1. In4Ga3O9(AsO4) in R-3, #148: r2SCAN volume of the unit cell (hexagonal axes, 126 atoms) 1507 Å³
2. cobalt in Fd-3m, #227: PBEsol volume of the unit cell 263.8 Å³, number of atoms in the cell 24
3. RbKAuSb in Ama2, #40: MACE-MPA-0 (machine-learned potential) volume of the unit cell (16 atoms) 589.3 Å³
4. Ti2AlN in P6_3/mmc, #194: r2SCAN volume of the unit cell (Z = 2) 104.5 Å³
5. CaAg2Sn2 in Fmmm: HSE06 volume of the unit cell (20 atoms) 494.9 Å³, volume per atom 24.75 Å³
6. Cs4MnPF3 in P4/nmm: r2SCAN volume of the unit cell 494.1 Å³, number of formula units Z 2
7. In4P3As in P-43m: PBEsol volume of the unit cell 208.6 Å³, number of atoms in the cell 8
8. CdZn4Te5 in P3m1: r2SCAN volume of the unit cell 597.3 Å³, number of formula units Z 2, volume per atom 29.87 Å³
9. Y2Sc6AlGaN10 in C2, #5: HSE06 volume of the unit cell (40 atoms) 463.4 Å³, volume per atom 11.58 Å³
10. HfZr2O in C2/c, #15: MACE-MPA-0 (machine-learned potential) volume of the unit cell 287.8 Å³, number of formula units Z 4
11. SrGaN in P4/nmm, #129: optB88-vdW volume of the unit cell (Z = 2) 115.4 Å³
12. Sr2HfMnO6 in P4/mmm, #123: PBEsol (remark: not the ground state) volume of the unit cell 124.0 Å³, number of atoms in the cell 10, volume per atom 12.40 Å³
13. AgAl in Pmmn: PBEsol volume of the unit cell (Z = 2) 64.44 Å³
14. Mg4N2Te in Fd-3m, #227: PBE volume of the unit cell 972.2 Å³, number of atoms in the cell 56
15. LaNiO2(O2) in P-1, #2: r²SCAN+U volume of the unit cell (Z = 2) 151.4 Å³
16. Sc4AgMg2In in R-3m: PET-OMat-S (machine-learned potential) volume of the unit cell (hexagonal axes, Z = 3) 529.8 Å³, volume per atom 22.08 Å³